First-principles data

1. Mg₂SeIBr (C2/m, no. 12): LDA volume of the conventional unit cell (Z = 4) 498.2 Å³
2. RbK₃In₄Sb₄H₄ (R3m, no. 160): PET-OMat-S (machine-learned potential) unit cell volume (hexagonal axes) 1465 Å³, number of formula units Z 3, volume per atom 30.53 Å³
3. ZrAgZn₂ (F4̄3m, no. 216): MS-B86bl unit cell volume 270.6 Å³, number of formula units Z 4, volume per atom 16.91 Å³
4. Na2Cr2O7 (C2/m): B3LYP volume of the conventional unit cell 337.9 Å³, number of formula units Z 2
5. PdNi₆Sn₄ (P3m1, no. 156): r2SCAN cell volume 165.2 Å³, number of formula units Z 1
6. Ca₄YO₄N (I4/mmm, no. 139): r²SCAN+rVV10 cell volume (Z = 2) 277.6 Å³
7. RbKLaTaO₅ (P4/nmm, no. 129): r2SCAN unit cell volume 325.1 Å³, number of formula units Z 2, volume per atom 18.06 Å³
8. RuNbO4 (Cmmm): SevenNet-0 (machine-learned potential) volume of the unit cell (12 atoms) 139.1 Å³
9. NbSe₅ (P1̄, no. 2): vdW-DF3-opt2 unit-cell volume 292.4 Å³, number of atoms in the cell 12
10. CuMn2O5 (C2/c): r²SCAN+U+rVV10 unit cell volume (32 atoms) 306.2 Å³
11. Sr2ScO3F (P4/nmm): HSE06 cell volume (14 atoms) 210.7 Å³, volume per atom 15.05 Å³
12. NaAlSe2 (P-3m1): PET-OMat-S (machine-learned potential) cell volume 86.49 Å³, number of formula units Z 1
13. Nb3TiC2Sn2 (P3m1): HSE06 unit-cell volume 123.8 Å³, number of formula units Z 1
14. Pb₂SSe (P3m1, no. 156): PET-OMat-S (machine-learned potential) unit cell volume 141.0 Å³, number of formula units Z 1, volume per atom 35.25 Å³
15. hafnium (Im3̄m, no. 229): PBEsol cell volume 42.73 Å³, number of atoms in the cell 2, volume per atom 21.37 Å³
16. Mo₂PH (P6₃/mmc, no. 194): r2SCAN volume of the unit cell (Z = 2) 91.84 Å³, volume per atom 11.48 Å³
17. Mg₈HgCd₁₅Se₁₆S₈ (P1, no. 1): HSEsol unit cell volume (Z = 1) 1248 Å³
18. HfZrGe2O8 (I-4m2): r2SCAN volume of the unit cell 280.6 Å³, number of atoms in the cell 24
19. Y₂ScHf₃Ir₆ (Immm, no. 71): HSE12s unit-cell volume 429.1 Å³, number of atoms in the cell 24
20. YInN2 (P-3m1): r2SCAN volume of the unit cell 163.9 Å³, number of atoms in the cell 12
21. SrMg2TeO6 (R-3): r2SCAN conventional cell volume (hexagonal axes) 380.7 Å³, number of atoms in the cell 30
22. DyZnIn (P6₃/mmc, no. 194): r2SCAN unit cell volume 134.1 Å³, number of atoms in the cell 6, volume per atom 22.35 Å³
23. Ga5P3As2 (C2): PET-OMat-S (machine-learned potential) unit-cell volume (20 atoms) 439.3 Å³
24. Y₂Ga₃N₅ (Immm, no. 71): r2SCAN unit-cell volume (Z = 2) 235.0 Å³
25. chalcopyrite cadmium tin arsenide: PBEsol0 cell volume V 438.1 Å³, number of formula units Z 4
26. YAg2 (I4/mmm): PET-OMAD-S (machine-learned potential) cell volume V (Z = 2) 122.8 Å³
27. tin selenide (Pm3̄m, no. 221): r2SCAN volume of the unit cell 49.35 Å³, number of formula units Z 1, volume per atom 24.68 Å³
28. Ca2Co3Ag (R-3m): MACE-MPA-0 (machine-learned potential) conventional cell volume (hexagonal axes) 311.9 Å³, number of formula units Z 3, volume per atom 17.33 Å³
29. Li₂BiNbO₆ (R3, no. 146): revPBE conventional cell volume (hexagonal axes, 30 atoms) 355.8 Å³
30. CsO₄I (I4₁/amd, no. 141): PBEsol unit cell volume (Z = 4) 527.4 Å³
31. ZrCu₃S₄ (P4̄3m, no. 215): LDA volume of the conventional unit cell (Z = 1) 156.6 Å³
32. NbN₂F₅ (Imm2, no. 44): r²SCAN+rVV10 cell volume (16 atoms) 256.3 Å³, volume per atom 16.02 Å³